Calculated properties

CoGeON [P4/mmm]
functional: DFT-r2SCAN
bulk resistivity times mean free path along the axis where the product is largest: 44.8 ×10⁻¹⁶ Ω m²

Pd5PtAs [P4/mmm]
functional: DFT-r2SCAN
bulk resistivity times mean free path along the axis where the product is largest: 12.7 ×10⁻¹⁶ Ω m²

Y3Al4Si6 [P-3m1]
functional: DFT-r2SCAN
bulk resistivity times mean free path along the axis where the product is largest: 97.6 ×10⁻¹⁶ Ω m²

tetragonal ScZr2NbO [No. 123]
functional: DFT-r2SCAN
bulk resistivity times mean free path along the axis where the product is largest: 12.0 ×10⁻¹⁶ Ω m²

hexagonal Sc5Au3 [No. 193]
functional: DFT-r2SCAN
bulk resistivity times mean free path along the axis where the product is largest: 25.1 ×10⁻¹⁶ Ω m²

Mg5Pd2Ag [Pbam]
functional: DFT-r2SCAN
bulk resistivity times mean free path along the axis where the product is largest: 13.3 ×10⁻¹⁶ Ω m²

monoclinic CaLaIrGe2 [No. 12]
functional: DFT-r2SCAN
bulk resistivity times mean free path along the axis where the product is largest: 64.0 ×10⁻¹⁶ Ω m²

tetragonal Cr2NiRh5 [No. 139]
functional: DFT-r2SCAN
bulk resistivity times mean free path along the axis where the product is largest: 6.07 ×10⁻¹⁶ Ω m²
transport spin polarization: 37 %

Hf2MoAl3 [R-3m]
functional: DFT-r2SCAN
bulk resistivity times mean free path along the axis where the product is largest: 18.8 ×10⁻¹⁶ Ω m²

hexagonal SrZn2Ga3 [No. 191]
functional: DFT-r2SCAN
bulk resistivity times mean free path along the axis where the product is largest: 10.5 ×10⁻¹⁶ Ω m²

monoclinic RhO(PO4) [No. 15]
functional: DFT-r2SCAN
bulk resistivity times mean free path along the axis where the product is largest: 85.4 ×10⁻¹⁶ Ω m²
transport spin polarization: -31 %

monoclinic Y3RhAu [No. 14]
functional: DFT-r2SCAN
bulk resistivity times mean free path along the axis where the product is largest: 48.0 ×10⁻¹⁶ Ω m²

rhombohedral Ca3Pt8Ge [No. 160]
functional: DFT-r2SCAN
bulk resistivity times mean free path along the axis where the product is largest: 16.9 ×10⁻¹⁶ Ω m²

FeNiB [Pnma]
functional: DFT-r2SCAN
bulk resistivity times mean free path along the axis where the product is largest: 26.1 ×10⁻¹⁶ Ω m²
transport spin polarization: 74 %

orthorhombic La2Ni2ZnGa3 [No. 65]
functional: DFT-r2SCAN
bulk resistivity times mean free path along the axis where the product is largest: 25.0 ×10⁻¹⁶ Ω m²

Li3Cd2PtO6 [C2/m]
functional: DFT-r2SCAN
bulk resistivity times mean free path along the axis where the product is largest: 66.3 ×10⁻¹⁶ Ω m²
transport spin polarization: -98 %

tetragonal VRu4Si3 [No. 123]
functional: DFT-r2SCAN
bulk resistivity times mean free path along the axis where the product is largest: 314 ×10⁻¹⁶ Ω m²

orthorhombic La2Zn3Al5 [No. 72]
functional: DFT-r2SCAN
bulk resistivity times mean free path along the axis where the product is largest: 39.3 ×10⁻¹⁶ Ω m²

orthorhombic SmNiGa4 [No. 63]
functional: DFT-r2SCAN
bulk resistivity times mean free path along the axis where the product is largest: 26.6 ×10⁻¹⁶ Ω m²

LaSnGe2 [P4/mmm]
functional: DFT-r2SCAN
bulk resistivity times mean free path along the axis where the product is largest: 11.3 ×10⁻¹⁶ Ω m²

tetragonal Fe2Ni9Ga [No. 123]
functional: DFT-r2SCAN
bulk resistivity times mean free path along the axis where the product is largest: 13.8 ×10⁻¹⁶ Ω m²
transport spin polarization: 65 %

tetragonal Sc5Pt4In [No. 123]
functional: DFT-r2SCAN
bulk resistivity times mean free path along the axis where the product is largest: 15.3 ×10⁻¹⁶ Ω m²

rhombohedral SrZrP2 [No. 166]
functional: DFT-r2SCAN
bulk resistivity times mean free path along the axis where the product is largest: 109 ×10⁻¹⁶ Ω m²

tetragonal NiIr2O6 [No. 136]
functional: r²SCAN+U
bulk resistivity times mean free path along the axis where the product is largest: 79.2 ×10⁻¹⁶ Ω m²
transport spin polarization: -5 %

La5Y3S8 [R-3m]
functional: DFT-r2SCAN
bulk resistivity times mean free path along the axis where the product is largest: 13.6 ×10⁻¹⁶ Ω m²